| Compound | Space group | System | Method | Remark | Result |
|---|---|---|---|---|---|
| Al<sub>2</sub>Si<sub>2</sub>O<sub>7</sub> | C2/c | substitutional N on the O site, 8f site at (0.22, 0.27, 0.37) | r²SCAN with HSE06 band edges | further charges may be stable | emission FWHM at 300 K for electron capture in charge state 0 0.86 eV |
| CdAlSbTe | R3m | Te vacancy | r²SCAN+rVV10 with HSE06 band edges | further charges may be stable | free-to-bound emission linewidth at 300 K (hole capture in charge state -2) 0.22 eV |
| GaAl3O6 | R-3 | Mg on Al's site, site 6c at 0 0 0.43 | r²SCAN with HSE06 band edges | further charges may be stable | emission FWHM at 300 K for electron capture in charge state 0 0.79 eV |
| double perovskite barium magnesium tungstate | - | Mg antisite on the W site | r²SCAN with HSE06 band edges | - | emission FWHM at 300 K for electron capture in charge state -3 0.53 eV |
| HgCd<sub>2</sub>S<sub>3</sub> | Cmc2<sub>1</sub> | substitutional Fe on the Cd site | r²SCAN+rVV10 with HSE06 band edges | further charges may be stable | free-to-bound emission linewidth at 300 K (hole capture in charge state 0) 0.28 eV |
| calcite-type ScBO3 | R-3c | interstitial Sc | r²SCAN with HSE06 band edges | - | free-to-bound emission linewidth at 300 K (hole capture in charge state +2) 0.72 eV |
| ZrO2 | Pca21 | Ni on Zr's site | r²SCAN with HSE06 band edges | further charges may be stable | emission FWHM at 300 K for electron capture in charge state -1 0.67 eV |
| La2W2O9 | P-1 | Cl on O's site, site 2i at 0.23 0.82 0.09 | r²SCAN with HSE06 band edges | further charges may be stable | free-to-bound emission linewidth at 300 K (hole capture in charge state 0) 0.62 eV |
| β-TaON | P21/c | Er on Ta's site | r²SCAN with HSE06 band edges | - | emission FWHM at 300 K for electron capture in charge state +2 0.59 eV |
| ordered Hg<sub>0.5</sub>Zn<sub>0.5</sub>Se | I-42d | substitutional Ni on the Zn site | r²SCAN+rVV10 with HSE06 band edges | - | emission FWHM at 300 K for electron capture in charge state +1 0.25 eV |
| BaPd(SO4)2 | C2/m | La on Ba's site | r²SCAN with HSE06 band edges | - | free-to-bound emission linewidth at 300 K (hole capture in charge state 0) 0.71 eV |
| Ca<sub>2</sub>TiO<sub>4</sub> | Pnma | O self-interstitial | r²SCAN with HSE06 band edges | - | free-to-bound emission linewidth at 300 K (hole capture in charge state -2) 0.66 eV |
| loellingite iron diarsenide | - | substitutional O on the As site | r²SCAN with HSE06 band edges | - | free-to-bound emission linewidth at 300 K (hole capture in charge state 0) 0.26 eV |
| Mg<sub>2</sub>Ti<sub>3</sub>O<sub>8</sub> | P6<sub>3</sub>mc | substitutional Nb on the Ti site | r²SCAN with HSE06 band edges | further charges may be stable | free-to-bound emission linewidth at 300 K (hole capture in charge state 0) 0.65 eV |
| SrSF | Cmce | H in an interstitial position | r²SCAN with HSE06 band edges | - | emission FWHM at 300 K for electron capture in charge state 0 0.42 eV |
| lithium orthoniobate | I-43m | substitutional W on the Nb site | HSE | - | free-to-bound emission linewidth at 300 K (hole capture in charge state 0) 0.78 eV |
| rhombohedral aluminum carbide | R-3m | C vacancy, direct coordinates 0 0 0.22, Wyckoff symbol 6c | r²SCAN with HSE06 band edges | further charges may be stable | free-to-bound emission linewidth at 300 K (hole capture in charge state +1) 0.40 eV |
| CsNaTe | P4/nmm | Na antisite on the Cs site | r²SCAN+rVV10 with HSE06 band edges | - | emission FWHM at 300 K for electron capture in charge state +1 0.39 eV |
| SrCaSi | Pnma | Si vacancy | r²SCAN with HSE06 band edges | further charges may be stable | free-to-bound emission linewidth at 300 K (hole capture in charge state +1) 0.22 eV |
| 1T-zirconium disulfide | P-3m1 | substitutional Nb on the Zr site | r²SCAN+rVV10 with HSE06 band edges | - | free-to-bound emission linewidth at 300 K (hole capture in charge state 0) 0.30 eV |
| M'-yttrium tantalate | - | O vacancy, Wyckoff site 4g, x = 0.27, y = 0.44, z = 0.99 | r²SCAN with HSE06 band edges | - | free-to-bound emission linewidth at 300 K (hole capture in charge state +1) 0.73 eV |
| Ag2GaAlTe4 | I-4 | V on Ga's site | r²SCAN+rVV10 with HSE06 band edges | - | free-to-bound emission linewidth at 300 K (hole capture in charge state -1) 0.26 eV |
| Ba<sub>2</sub>SrWO<sub>6</sub> | R-3 | H in an interstitial position | r²SCAN with HSE06 band edges | - | free-to-bound emission linewidth at 300 K (hole capture in charge state 0) 0.68 eV |
| ZnTi(BO<sub>3</sub>)<sub>2</sub> | P2<sub>1</sub>/c | substitutional F on the O site, site multiplicity 4, Wyckoff letter e, coordinates 0.06 0.67 0.9 | r²SCAN with HSE06 band edges | further charges may be stable | free-to-bound emission linewidth at 300 K (hole capture in charge state 0) 0.69 eV |